Calculated properties

r²SCAN with HSE06 band edges predicts that an Ag monovacancy in TbErAg₂Se₄ (Cmm2, orthorhombic) (remark: 4f levels left out) has a transition level above valence band (0/-1) of 0.02 eV and a transition level below conduction band (0/-1) of 1.80 eV.
PBE0 predicts that an O monovacancy next to an O monovacancy in polar orthorhombic HfO₂ (Pca2₁, orthorhombic) has a transition level above valence band (+4/+2) of 4.05 eV, a transition level above valence band (+2/+1) of 4.12 eV, a transition level above valence band (+1/0) of 4.31 eV, a transition level above valence band (0/-2) of 5.58 eV and a transition level above valence band (-2/-4) of 5.81 eV.
r2SCAN meta-GGA predicts that H at an interstitial site next to a Zr monovacancy in HfZrO₄ (Pc, monoclinic) (an ordered alloy) (remark: v_Zr–H_i(-5) may not be converged) has a transition level above valence band (-3/-5) of 4.26 eV.
r²SCAN with HSE06 band edges gives a N monovacancy in chalcopyrite CaGeN₂ (remark: The perfect crystal gains by a distortion that a defect or a carrier set off in another calculation, so it is probably unstable at 0 K, and these numbers are for the undistorted form) a transition level above valence band (+3/+2) of 0.41 eV, a transition level below conduction band (+3/+2) of 3.62 eV, a transition level above valence band (+2/+1) of 0.44 eV, a transition level below conduction band (+2/+1) of 3.58 eV, a transition level above valence band (+1/0) of 2.32 eV and a transition level below conduction band (+1/0) of 1.71 eV.
HSE06 hybrid DFT predicts that H at an interstitial site in InGa₃N₄ (Cm, monoclinic) has a transition level above valence band (+1/0) of 2.16 eV and a transition level below conduction band (+1/0) of 0.02 eV.
HSE06 hybrid DFT gives Ca vacancy in Ca2SiB2O7 (P-421m) a transition level above valence band (-1/-2) of 2.03 eV and a transition level below conduction band (-1/-2) of 5.69 eV.
r²SCAN with HSE06 band edges predicts that Mn on Sb's site in Sr3Al3Ge2SbO14 (P321) (remark: further charges may be stable) has a transition level above valence band (+1/0) of 1.04 eV, a transition level below conduction band (+1/0) of 4.43 eV, a transition level above valence band (0/-1) of 1.49 eV, a transition level below conduction band (0/-1) of 3.98 eV and a transition level above valence band (-1/-2) of 4.60 eV.
HSE06 hybrid DFT gives substitutional N on the Se site in ZnGa₂Se₄ (P4̄2m, tetragonal) (remark: further charges may be stable) a transition level above valence band (0/-1) of 0.79 eV and a transition level below conduction band (0/-1) of 1.39 eV.
DD-RSH-CAM gives substitutional O on the N site in γ-Sn₃N₄ a transition level above valence band (+1/0) of 1.66 eV and a transition level below conduction band (+1/0) of 0.00 eV.
DD-RSH-CAM gives a native Sn interstitial in cubic BaSnO₃ (Pm3̄m, cubic) (remark: further charges may be stable) a transition level above valence band (+1/0) of 3.70 eV and a transition level below conduction band (+1/0) of 0.00 eV.
r²SCAN+rVV10 with HSE06 band edges predicts that substitutional Al on the Zn site in CdZn₄Te₄S (Imm2, orthorhombic) (site 4d at 0 0.41 0.05) has a transition level above valence band (+1/0) of 2.00 eV and a transition level below conduction band (+1/0) of 0.02 eV.
r2SCAN meta-GGA predicts that a native O interstitial in glassy Y₂O₃ (mean over sites) (remark: the same calculation in HSE06 failed its lab check; a learned potential made the glass) has a transition level above valence band (+1/0) of 0.25 eV, a transition level above valence band (0/-1) of 1.03 eV, a transition level above valence band (-1/-2) of 0.57 eV and a transition level above valence band (0/-2) of 0.80 eV.
DD-RSH-CAM predicts that substitutional C on the O site in Rh2O3(II)-type Ga₂O₃ (site 8d at 0.15 0.39 0.4) (remark: further charges may be stable) has a transition level above valence band (+4/-1) of 3.89 eV, a transition level below conduction band (+4/-1) of 1.56 eV, a transition level above valence band (-1/-2) of 4.62 eV and a transition level below conduction band (-1/-2) of 0.83 eV.
HSE06 hybrid DFT gives Mg on In's site in AgInTeSe (Cc) a transition level above valence band (0/-1) of 0.04 eV and a transition level below conduction band (0/-1) of 0.88 eV.
r²SCAN+rVV10 with HSE06 band edges gives Hf on La's site in La2S3 (Pnma) (site 4c at 0.26 0.25 0.96) a transition level above valence band (+1/0) of 1.71 eV and a transition level below conduction band (+1/0) of 0.02 eV.
HSE06 hybrid DFT predicts that substitutional P on the Si site in hexagonal CrSi₂ has a transition level above valence band (+1/0) of 1.03 eV and a transition level below conduction band (+1/0) of 0.35 eV.
r²SCAN with HSE06 band edges gives Sc vacancy in KScO2 (R-3m) a transition level above valence band (-2/-3) of 2.12 eV and a transition level below conduction band (-2/-3) of 3.25 eV.
r2SCAN meta-GGA gives substitutional C on the O site in glassy TiO₂ (mean over sites) (remark: the same calculation in HSE06 failed its lab check; a learned potential made the glass) a transition level above valence band (+2/-2) of 2.58 eV.
HSE06 hybrid DFT predicts that Ti on Al's site in Al4TiO8 (C2/m) (site 4i at 0.24 0 0.63) (remark: further charges may be stable) has a transition level above valence band (+1/0) of 3.56 eV and a transition level below conduction band (+1/0) of 0.61 eV.
HSE06 hybrid DFT predicts that substitutional Sm on the K site in K₃VO₃S (P2₁/m, monoclinic) (site 2e at 0.72 0.25 0.22) (remark: 4f levels left out) has a transition level above valence band (+2/+1) of 2.73 eV, a transition level below conduction band (+2/+1) of 1.61 eV, a transition level above valence band (+1/0) of 2.76 eV and a transition level below conduction band (+1/0) of 1.57 eV.
HSE06 hybrid DFT gives a native Rb interstitial in RbPaS₃ (Pm3̄m, cubic) (remark: further charges may be stable) a transition level above valence band (+1/0) of 1.55 eV and a transition level below conduction band (+1/0) of 0.58 eV.
HSE06 hybrid DFT predicts that an As monovacancy in BeSnAsP (I2₁2₁2₁, orthorhombic) has a transition level above valence band (+1/0) of 0.52 eV, a transition level below conduction band (+1/0) of 0.86 eV, a transition level above valence band (0/-1) of 0.88 eV and a transition level below conduction band (0/-1) of 0.50 eV.
HSE06 hybrid DFT gives Hf vacancy in HfI4 (C2/c) a transition level above valence band (+2/0) of 0.04 eV, a transition level below conduction band (+2/0) of 2.82 eV, a transition level above valence band (0/-1) of 1.36 eV, a transition level below conduction band (0/-1) of 1.51 eV, a transition level above valence band (-1/-2) of 1.56 eV and a transition level below conduction band (-1/-2) of 1.31 eV.
HSE06 hybrid DFT gives substitutional Cl on the O site in MgGe₂O₅ (P1̄, triclinic) (site 2i at 0.31 0.36 0.62) (remark: further charges may be stable) a transition level above valence band (+1/-1) of 4.54 eV and a transition level below conduction band (+1/-1) of 0.12 eV.
r²SCAN with HSE06 band edges predicts that Ga vacancy in InGa7O12 (P-1) (site 2i at 0.16 0.67 0.05) has a transition level above valence band (+3/+2) of 0.88 eV, a transition level below conduction band (+3/+2) of 3.06 eV, a transition level above valence band (+2/+1) of 1.29 eV, a transition level below conduction band (+2/+1) of 2.65 eV, a transition level above valence band (+1/0) of 1.51 eV and a transition level below conduction band (+1/0) of 2.43 eV.
HSE06 hybrid DFT predicts that substitutional C on the N site in Hf₂ON₂ (I4/mmm, tetragonal) has a transition level above valence band (+1/0) of 0.42 eV, a transition level below conduction band (+1/0) of 2.61 eV, a transition level above valence band (0/-1) of 1.06 eV and a transition level below conduction band (0/-1) of 1.96 eV.
DD-RSH-CAM gives P on Si's site in Zn2GeSiN4 (P21) a transition level above valence band (+1/0) of 4.76 eV and a transition level below conduction band (+1/0) of 0.04 eV.
r2SCAN meta-GGA gives an In monovacancy next to substitutional Ga on the In site in cubic In₂O₃ (remark: the host may rearrange around Ga_In–v_In(+1)) a transition level above valence band (+1/0) of 0.27 eV.
DD-RSH-CAM predicts that substitutional S on the P site in BaSi₂P₂ (P4₂mc, tetragonal) (remark: further charges may be stable) has a transition level above valence band (+1/-1) of 1.28 eV and a transition level below conduction band (+1/-1) of 0.04 eV.
DD-RSH-CAM predicts that Te on the Hg site in HgCd₇Te₈ (F4̄3m, cubic) (remark: further charges may be stable) has a transition level above valence band (+2/+1) of 0.36 eV, a transition level below conduction band (+2/+1) of 1.28 eV, a transition level above valence band (+1/0) of 0.53 eV and a transition level below conduction band (+1/0) of 1.11 eV.
r²SCAN+rVV10 with HSE06 band edges gives S on the Sb site in Sb₂Te₂S (R3̄m, rhombohedral) a transition level above valence band (0/-1) of 0.00 eV and a transition level below conduction band (0/-1) of 0.46 eV.
r²SCAN with HSE06 band edges gives a native Ga interstitial in BaGaF₅ (P2₁2₁2₁, orthorhombic) (remark: further charges may be stable) a transition level above valence band (+3/+2) of 4.62 eV, a transition level below conduction band (+3/+2) of 3.91 eV, a transition level above valence band (+2/+1) of 4.63 eV and a transition level below conduction band (+2/+1) of 3.91 eV.